First-principles data

At the OFR2 level, Rb2TaSBr5 (space group I4mm) shows a volume per atom of 31.0 Å^3/atom.

According to r²SCAN, the (110) surface of Yb2MnS4 (space group Fd-3m) (ending in 0.5 S (out of YbS2) over YbMnS2) has an E_vac − EF of 6.32 eV.

At the r2SCAN+rVV10 level, Na2TlBi (space group Fm-3m) shows a heat of formation of -0.37 eV/atom.

At the DD-RSH-CAM level, Te on Bi's site in Bi3(TeO6)(BO3) (space group P63) shows a (+/3−) CTL above the VBM of 3.58 eV and a (+/3−) CTL below the CBM of 1.27 eV.

According to HSE06, the (001) In2VO5 surface (space group Cmcm) (15.4 Å thick layer) has a magnetic moment per atom of 0.12 μB per atom.

At the r²SCAN level, Sr6Nb7O21 (space group R-3) shows an electric field gradient (EFG) Vzz at strontium nuclei of -0.84 ×10²¹ V/m², a (Vxx − Vyy)/Vzz at the Sr site of 0.68, an absolute value of the nuclear quadrupole coupling constant of strontium of 6.23 MHz and a highest nuclear quadrupole resonance frequency of strontium of 0.999 MHz.

According to r²SCAN, Sc2Al2Ge2C (space group I4/mmm) has an absorptive part of the interband relative permittivity at 0.5 eV of 18, an absorptive part of the interband relative permittivity at 0.75 eV of 22, an absorptive part of the interband relative permittivity at 1 eV of 23, an absorptive part of the interband relative permittivity at 1.25 eV of 22, an absorptive part of the interband relative permittivity at 1.5 eV of 23 and an absorptive part of the interband relative permittivity at 2 eV of 25.

At the RPBE level, the (211) TiNi4As2 surface (space group P42/mnm) shows a non-dissociative N2 adsorption energy with the RPBE functional of -0.44 eV.

According to r²SCAN, Y2CoTi2N5 (space group C2/m) has a magnetic moment per atom of 0.01 μB per atom.

At the r²SCAN level, Ce2SnS5 (space group Pbam) shows a saturation magnetic polarisation Js of 0.13 T and a spin polarization at the Fermi level of 82 %.

At the r²SCAN level, K2NaGeF8 (space group P-1) shows an electric field gradient (EFG) Vzz at potassium nuclei of -2.27 ×10²¹ V/m², a (Vxx − Vyy)/Vzz at the K site of 0.73, an absolute value of the nuclear quadrupole coupling constant of potassium of 3.30 MHz, a highest nuclear quadrupole resonance frequency of potassium of 1.79 MHz, an electric field gradient (EFG) Vzz at sodium nuclei of 1.47 ×10²¹ V/m² and a (Vxx − Vyy)/Vzz at the Na site of 0.74.

At the r²SCAN level, PdPt5 (space group P4/mmm) shows a 4d-projected local density of states at the Fermi level per eV per palladium atom of 1.54 and a 5d-projected local density of states at the Fermi level per eV per platinum atom of 1.64.